Calculated properties

Calculations on Ni$_{13}$As$_{2}$ (P$\bar{1}$) with r²SCAN yield an energy above the hull (EAH) of 73 meV/atom, a crystal binding energy relative to isolated atoms of 4.44 eV/atom, a DOS at the Fermi level of 1.12 per eV per atom, a γ$_{band}$ of 39.8 mJ/(mol K²) and a D$_{calc}$ of 9.21 g/cm^3.
With r²SCAN, we obtain for Nb$_{2}$Fe$_{3}$Ir (R$\bar{3}$m) an energy above the hull (EAH) of 55 meV/atom, a crystal binding energy relative to isolated atoms of 5.87 eV/atom, a DOS at the Fermi level of 0.95 per eV per atom, a γ$_{band}$ of 13.44 mJ/(mol K²), a D$_{calc}$ of 10.53 g/cm^3 and a formation energy with SOC of -0.215 eV/atom.
With r²SCAN, we obtain for Mg$_{14}$CrSb (P$\bar{6}$m2) an energy above the hull (EAH) of 81 meV/atom, a crystal binding energy relative to isolated atoms of 1.87 eV/atom, a DOS at the Fermi level of 0.38 per eV per atom, a γ$_{band}$ of 14.2 mJ/(mol K²), a D$_{calc}$ of 2.42 g/cm^3 and a formation energy with SOC of 0.001 eV/atom.
With r2SCAN+rVV10, we obtain for RbCaPu$_{2}$Cl$_{8}$ (P2/m) an energy above the hull (EAH) of 88 meV/atom, a crystal binding energy relative to isolated atoms of 4.22 eV/atom, a DOS at the Fermi level of 0.44 per eV per atom, a γ$_{band}$ of 12.5 mJ/(mol K²), a D$_{calc}$ of 4.02 g/cm^3 and a formation energy with SOC of -2.434 eV/atom.
With r²SCAN, we obtain for Zr$_{2}$Ni$_{2}$Al (P4/mbm) an energy above the hull (EAH) of 12 meV/atom, a crystal binding energy relative to isolated atoms of 5.43 eV/atom, a DOS at the Fermi level of 0.60 per eV per atom, a γ$_{band}$ of 7.10 mJ/(mol K²) and a D$_{calc}$ of 6.69 g/cm^3.
With r²SCAN, we obtain for LaPdPtAl (P$\bar{6}$m2) an energy above the hull (EAH) of 30 meV/atom, a crystal binding energy relative to isolated atoms of 5.40 eV/atom, a DOS at the Fermi level of 0.47 per eV per atom, a γ$_{band}$ of 4.44 mJ/(mol K²), a D$_{calc}$ of 9.35 g/cm^3 and a formation energy with SOC of -1.055 eV/atom.
With r²SCAN, we obtain for Ag$_{4}$Zn$_{4}$Al (I4/mmm) an energy above the hull (EAH) of 34 meV/atom, a crystal binding energy relative to isolated atoms of 2.35 eV/atom, a DOS at the Fermi level of 0.20 per eV per atom, a γ$_{band}$ of 4.32 mJ/(mol K²) and a D$_{calc}$ of 8.56 g/cm^3.
Calculations on Fe$_{2}$Ni$_{3}$ (R$\bar{3}$m) with r²SCAN yield an energy above the hull (EAH) of 105 meV/atom, a crystal binding energy relative to isolated atoms of 4.67 eV/atom, a DOS at the Fermi level of 0.82 per eV per atom, a γ$_{band}$ of 9.65 mJ/(mol K²) and a D$_{calc}$ of 8.63 g/cm^3.
Calculations on Y$_{6}$Sb$_{3}$TeSe$_{2}$ (C2/m) with r2SCAN+rVV10 yield an energy above the hull (EAH) of 21 meV/atom, a crystal binding energy relative to isolated atoms of 5.18 eV/atom, a DOS at the Fermi level of 0.36 per eV per atom, a γ$_{band}$ of 10.2 mJ/(mol K²), a D$_{calc}$ of 5.96 g/cm^3 and a formation energy with SOC of -1.651 eV/atom.
Calculations on Hf$_{6}$ZnSe$_{2}$ (P$\bar{6}$2m) with r²SCAN yield an energy above the hull (EAH) of 120 meV/atom, a crystal binding energy relative to isolated atoms of 5.53 eV/atom, a DOS at the Fermi level of 0.39 per eV per atom, a γ$_{band}$ of 8.28 mJ/(mol K²), a D$_{calc}$ of 12.46 g/cm^3 and a formation energy with SOC of -0.568 eV/atom.
Calculations on MgPtGe (Pnma) with r²SCAN yield an energy above the hull (EAH) of 0.0 meV/atom, a crystal binding energy relative to isolated atoms of 4.40 eV/atom, a DOS at the Fermi level of 0.29 per eV per atom, a γ$_{band}$ of 2.04 mJ/(mol K²), a D$_{calc}$ of 9.51 g/cm^3 and a formation energy with SOC of -0.628 eV/atom.
Calculations on Ce$_{5}$NpN$_{6}$ (C2/m) with r²SCAN yield an energy above the hull (EAH) of 0.0 meV/atom, a crystal binding energy relative to isolated atoms of 6.10 eV/atom, a DOS at the Fermi level of 0.79 per eV per atom, a γ$_{band}$ of 22.4 mJ/(mol K²), a D$_{calc}$ of 8.75 g/cm^3 and a formation energy with SOC of -1.686 eV/atom.